Computed values

formula  symmetry  method  remark  result
bcc Ni  -  r²SCAN  -  cell volume (2 atoms) 21.18 Å³
CaMn2As2  P21/m  HSE06  doubtful: it relaxed to a cell whose proportions differ from the given one's by over 8%  unit cell volume 223.0 Å³; number of formula units Z 2
Co2P2O7  C2/m  r²SCAN  -  unit cell volume 237.2 Å³; number of formula units Z 2
Fe6AuSn4  R-3m  PET-OMat-S (machine-learned potential)  -  volume of the unit cell (hexagonal axes, 33 atoms) 546.2 Å³; volume per atom 16.55 Å³
CaHf(SO4)3  R3c  r²SCAN  -  unit-cell volume (hexagonal axes, 102 atoms) 1632 Å³; volume per atom 16.00 Å³
VSn2S6  P-3m1  PBE+D3(BJ)  -  unit cell volume 185.6 Å³; number of formula units Z 1
Hf3ZrS4Se4  P3m1  PBE+D3(BJ)  -  unit cell volume 275.1 Å³; number of formula units Z 1
Y2Mo2Ge2C  C2/m  PBEsol  -  unit cell volume (14 atoms) 246.9 Å³
Na6AsPS8  Pm  AM05  -  cell volume V (16 atoms) 435.8 Å³; volume per atom 27.24 Å³
Sc3N2  R-3m  PBEsol  -  cell volume V (hexagonal axes) 209.0 Å³; number of atoms in the cell 15; volume per atom 13.94 Å³
VCu2Ge  P4/mmm  SevenNet-l3i5 (machine-learned potential)  -  volume of the unit cell 52.40 Å³; number of atoms in the cell 4
Mg2Pt3In  Cmmm  r²SCAN+rVV10  -  unit cell volume (Z = 2) 191.9 Å³; volume per atom 15.99 Å³
WMoTe4  R3m  r²SCAN+rVV10  -  unit cell volume (hexagonal axes) 465.6 Å³; number of formula units Z 3
NiYScSiO6  R3  PET-OMat-S (machine-learned potential)  -  unit cell volume (hexagonal axes, 30 atoms) 310.5 Å³; volume per atom 10.35 Å³
TaAs2  C2/m  LDA  -  cell volume V (Z = 4) 208.4 Å³
open-framework Si (Si24)  Cmcm  SevenNet-0 (machine-learned potential)  -  unit cell volume (24 atoms) 528.3 Å³
Nb5Ga3  I4/mcm  r²SCAN  -  cell volume 537.9 Å³; number of atoms in the cell 32
half-Heusler VNiSb  -  r²SCAN  -  unit cell volume (12 atoms) 202.0 Å³
ordered InSn0.5Si0.5O3  P31m  HSE06  -  volume of the conventional unit cell (10 atoms) 153.9 Å³; volume per atom 15.39 Å³
ordered Ga0.25Al0.75P0.75As0.25  Cm  PBEsol  -  conventional cell volume 335.5 Å³; number of atoms in the cell 16; volume per atom 20.97 Å³
CaFe2HfO6  R32  PET-OMat-S (machine-learned potential)  -  volume of the unit cell (hexagonal axes, Z = 3) 342.6 Å³; volume per atom 11.42 Å³
AsS  C2/c  rev-vdW-DF2  -  unit cell volume (32 atoms) 783.1 Å³
Ba2TiNbS6  P-3m1  MACE-MPA-0 (machine-learned potential)  -  unit-cell volume 237.3 Å³; number of atoms in the cell 10; volume per atom 23.73 Å³
ordered Ge0.5SiSn0.5C  P3m1  MACE-MPA-0 (machine-learned potential)  -  cell volume V (6 atoms) 94.77 Å³
PbSn3Te4  Pm-3m  r²SCAN+rVV10  -  unit-cell volume 259.0 Å³; number of atoms in the cell 8; volume per atom 32.38 Å³
Cs3GaO3  C2/m  r²SCAN  -  volume of the conventional unit cell 654.9 Å³; number of atoms in the cell 28; volume per atom 23.39 Å³
Ca4ZnCu5Al2  Amm2  PBEsol  -  volume of the conventional unit cell 428.7 Å³; number of atoms in the cell 24
Al6PSb5  Pm  PBEsol  -  unit cell volume (12 atoms) 332.0 Å³; volume per atom 27.67 Å³
V4B2SnGe  P-6m2  SCAN  -  cell volume (8 atoms) 103.6 Å³
ordered Ge0.375Si0.625  P3m1  PBEsol  -  unit cell volume 167.6 Å³; number of atoms in the cell 8
HgTe  P42/mnm  PBEsol+D3(BJ)  -  unit cell volume 281.9 Å³; number of atoms in the cell 8
CsLiS  R-3m  PET-OMAD-S (machine-learned potential)  -  volume of the unit cell (hexagonal axes) 564.4 Å³; number of formula units Z 6; volume per atom 31.36 Å³